DFT results

With r2SCAN, we obtain for orthorhombic niobium vanadium boride (NbVB<sub>3</sub>) [Cmcm] a first-neighbor distance r(B–B) of 1.77 Å, a first-neighbor distance r(V–B) of 2.23 Å and a first-neighbor distance r(Nb–B) of 2.39 Å.
With r2SCAN+U, we obtain for orthorhombic MnGaSbO<sub>5</sub> [Pbam] a magnetic moment per atom of 0.0 Bohr magnetons per atom.
With r2SCAN, we obtain for cubic scandium magnesium oxide (Sc<sub>3</sub>MgO) [Pm-3m] an unscreened plasma energy ħω_pl of 2.8 eV, an rms Fermi velocity of 0.33 ×10⁶ m/s, a ħω_ln of 27 meV, a coupling-weighted RMS phonon energy of 30 meV, an Eliashberg function moment 2∫ω α²F(ω) dω of 190 meV² and an energy below which phonons contribute 50% of the EPC constant λ of 26 meV.
Calculations on monoclinic calcium iron chloride (CaFe<sub>2</sub>Cl<sub>6</sub>) [C2/m] with r2SCAN+U+rVV10 yield a Fe 3d orbital occupancy per atom of 6.2, a VBM-referenced center of mass of the occupied Fe 3d partial DOS of -3.58 eV, a Cl 3p orbital occupancy per atom of 5.6 and a VBM-referenced center of mass of the occupied Cl 3p partial DOS of -2.67 eV.
With PET-MAD-S 1.6+D3(BJ) (machine-learned potential), we obtain for Mg4Te3S [Amm2] a highest Γ-point phonon frequency of the simulation cell of 325.4 cm-1.
Calculations on monoclinic CeSb<sub>3</sub>S<sub>6</sub> [P2<sub>1</sub>/m] with HSE06 yield a calculated minimum vertical gap between the valence and conduction bands of 1.64 eV.
Calculations on monoclinic C<sub>13</sub>H<sub>9</sub>CoN<sub>5</sub>O<sub>5</sub> [C2/c] with r2SCAN+rVV10 shifted to the HSE06 gap yield a n(589 nm) at 28° from c of 1.54, a refractive index along the b axis at 589 nm of 1.90 and a 589 nm refractive index along an indicatrix axis inclined at 23° to a of 1.96.
With SevenNet-l3i5 (machine-learned potential), we obtain for δ′-NbN [P63/mmc] (-0.8% uniaxial strain along [0001]) a softest optical mode frequency at q = 0 (negative if unstable) of 153.8 cm-1.
With r2SCAN, we obtain for BaAuSn3 [I4mm] an unscreened plasma energy ħω_pl of 4.5 eV, an rms Fermi velocity of 0.98 ×10⁶ m/s, a ħω_ln of 8.6 meV, a coupling-weighted RMS phonon energy of 11 meV, an Eliashberg function moment 2∫ω α²F(ω) dω of 38 meV² and an energy below which phonons contribute 50% of the EPC constant λ of 8.5 meV.
Calculations on SrPmAgTe3 [P21/m] with r2SCAN+rVV10 yield an electron DOS effective mass of 0.61 m0, an electron effective density of states (Nc) at 300 K of 1.2e+19 per cm³, an energy of the next conduction band above the lowest one of 0.40 eV, a m<sub>h</sub>* of 0.66 m0, a density of states effective mass of holes of 1.2 m0 and a N<sub>v</sub> at 300 K of 3.4e+19 per cm³.
Calculations on neutral N in an interstitial position in cubic CrAl<sub>7</sub> intermetallic [Fm-3m] (32 atoms per supercell) with PBEsol (remark: doubtful) yield a net magnetic moment of the simulation cell (spin only) of 10.93 μ_B.
Calculations on amorphous Al<sub>28.1</sub>Hf<sub>9.9</sub>O<sub>62</sub> with r2SCAN+rVV10 (remark: a learned potential made the glass) yield a Cahill–Pohl κ<sub>min</sub> at 300 K of 1.2 W/(m·K), a Cahill-Pohl minimum thermal conductivity at high temperature of 1.5 W/(m·K), a longitudinal acoustic velocity of 6.33 km s⁻¹ and a shear wave speed of 3.38 km s⁻¹.